| Crystal | Space group | Method | Ti spin moment [Bohr magnetons] | Mn spin moment [Bohr magnetons] |
|---|---|---|---|---|
| hexagonal TiMn2 | No. 194 | PBE0 | 1.04 | 3.98 |